First-principles data

formula & symmetry & functional & remark & result \\
\hline
Sc2O2Se & I4/mmm & r2SCAN & - & unit cell volume (10 atoms) 148.5 Å³ \\
intermetallic Ta$_4$Nb$_7$Mo & I4/mmm, tetragonal & r2SCAN & - & unit cell volume 426.3 Å³; number of formula units Z 2 \\
MgAl2ZrO6 & P-3m1 & PBEsol & - & unit cell volume (Z = 1) 105.7 Å³ \\
Sr4Ca4Mn7FeO24 & Cm & r²SCAN+U & - & unit-cell volume (80 atoms) 859.2 Å³ \\
titanium nitride Ti$_4$N & Pm-3m, cubic & HISS & - & cell volume 70.69 Å³; number of formula units Z 1 \\
calcium cobalt manganese oxide Ca$_3$CoMnO$_6$ & R-3c, rhombohedral & r2SCAN & - & conventional cell volume (hexagonal axes, 66 atoms) 755.0 Å³; volume per atom 11.44 Å³ \\
Au2HgSiS3Te & Cm & PBEsol & doubtful: it relaxed to a cell whose proportions differ from the given one's by over 8% & volume of the conventional unit cell 377.8 Å³; number of atoms in the cell 16 \\
hafnium zirconium boride HfZr$_2$B$_2$ & C2/m, monoclinic & HSE12s & - & unit cell volume (10 atoms) 168.8 Å³ \\